DFT results

- Nb9O21(AsO4) [C2]: r2SCAN+rVV10 volume of the conventional unit cell (70 atoms) 941.5 Å³
- CdGeN₂ (cadmium germanium nitride) [I4̄2d, No. 122]: LAK volume of the conventional unit cell 219.4 Å³, number of formula units Z 4
- PdCu₂Al₃ intermetallic [P4/mmm, No. 123]: WC volume of the conventional unit cell (6 atoms) 80.89 Å³
- zinc tungsten oxide (ZnWO₃) [R3̄c, No. 167]: PBE volume of the conventional unit cell (hexagonal axes) 329.3 Å³, number of formula units Z 6
- Ca₆N₂PAs [P4/mmm, No. 123]: PET-OMat-S (machine-learned potential) volume of the conventional unit cell 213.7 Å³, number of formula units Z 1, volume per atom 21.37 Å³
- AuPdIn8 [C222]: PBEsol volume of the conventional unit cell (20 atoms) 480.3 Å³
- cesium chromium oxide (Cs₂CrO₃) [Cmcm, No. 63]: r²SCAN volume of the conventional unit cell 461.0 Å³, number of formula units Z 4
- CaMgOS [P6₃mc, No. 186]: PBEsol volume of the conventional unit cell (8 atoms) 142.7 Å³
- Mn₅RuFe₄ intermetallic [P4/mmm, No. 123]: PBEsol volume of the conventional unit cell (10 atoms) 110.7 Å³, volume per atom 11.07 Å³
- CS2 [P42/mnm]: r2SCAN+D3(BJ) volume of the conventional unit cell (Z = 2) 161.4 Å³, volume per atom 26.90 Å³
- PtGeO3 [Pm]: r²SCAN volume of the conventional unit cell (Z = 16) 835.2 Å³
- lead scandium osmium oxide (Pb₂ScOsO₆) [C2/m, No. 12]: HSE06 volume of the conventional unit cell 258.6 Å³, number of formula units Z 2